PtNiLa3 (No. 11) / r2SCAN / volume of the unit cell 271.0 Å³ / number of formula units Z 2
HfBe (Pm-3m) / PBE / volume of the unit cell (2 atoms) 30.42 Å³
Ag7O10 (No. 166) / r2SCAN / volume of the unit cell (hexagonal axes, Z = 3) 720.6 Å³ / volume per atom 14.13 Å³
NP-SnPtLa / r2SCAN+rVV10 / volume of the unit cell 286.1 Å³ / number of formula units Z 4
K2FeCl5 (P4/mmm) / r2SCAN+U / volume of the unit cell (8 atoms) 232.0 Å³
BaSr2Sn2O7 (P42/mnm) / r2SCAN / volume of the unit cell 700.3 Å³ / number of atoms in the cell 48 / volume per atom 14.59 Å³
PbLiKN2 (No. 115) / PET-MAD-S 1.6 (machine-learned potential) / volume of the unit cell (Z = 1) 93.41 Å³
SnHfO4 (No. 125) / PET-OMAD-S (machine-learned potential) / volume of the unit cell 132.7 Å³ / number of atoms in the cell 12
TaZr2Sr2NaN6 (No. 12) / HSE06 / volume of the unit cell (24 atoms) 325.7 Å³ / volume per atom 13.57 Å³
GaLi (No. 227) / vdW-DF2 / volume of the unit cell 275.5 Å³ / number of formula units Z 8
Ga4P3N (P-43m) / PBEsol / volume of the unit cell (8 atoms) 140.9 Å³
HfNiNa2O4 (No. 10) / r2SCAN / volume of the unit cell (Z = 1) 90.24 Å³